Computed values

compound  functional  remark  calculated lower sheet's gap [eV]  calculated upper sheet's gap [eV]
GeS on GaS  HSE06 with r²SCAN's spin-orbit shift  -  3.297  2.380
HfSe$_2$/WTe$_2$ vdW heterojunction  HSE06 with r²SCAN's spin-orbit shift  unreliable, as it has next to no gap  1.14  1.13
ZrNCl/WSi$_2$N$_4$ vdW heterojunction  HSE06 with r²SCAN's spin-orbit shift  -  2.73  2.88
CF/HfSe$_3$ vdW heterojunction  HSE06 with r²SCAN's spin-orbit shift  -  1.05  4.91
HfSe$_2$/PtSSe vdW heterojunction  HSE06 with r²SCAN's spin-orbit shift  -  2.11  1.13
Ca(OH)$_2$/SiH vdW heterojunction  HSE06 with r²SCAN's spin-orbit shift  -  2.91  5.13
InSe on BiOBr  HSE06 with r²SCAN's spin-orbit shift  -  3.08  2.39
ZrSe$_2$/In2Se3-tet vdW heterojunction  HSE06 with r²SCAN's spin-orbit shift  -  1.504  1.075
MoTeSe/Mo$_{0.5}$W$_{0.5}$Te$_2$ vdW heterojunction  HSE06 with r²SCAN's spin-orbit shift  -  1.286  1.592
MoSSe/MoSeTe vdW heterojunction  HSE06 with r²SCAN's spin-orbit shift  -  1.59  1.94
PtSTe/HfSe$_2$ vdW heterojunction  HSE06 with r²SCAN's spin-orbit shift  -  1.132  1.230
ZrS$_2$/PdSe$_2$ vdW heterojunction  HSE06 with r²SCAN's spin-orbit shift  -  2.25  1.98